We ran r²SCAN with spin–orbit coupling on C6H5N2NaO6 (C2, no. 5) and found that its hole-band spin splitting is 0.00 meV and its SOC-induced conduction-band spin splitting is 0.00 meV.

We ran r²SCAN with spin–orbit coupling on K2Na(NH2)3 (P42/m, no. 84) and found that its hole-band spin splitting is 0.00 meV, its spin-splitting coefficient αVB is 0.00 eV Å, its SOC-induced conduction-band spin splitting is 0.00 meV and its conduction-band spin-splitting coefficient α is 0.00 eV Å.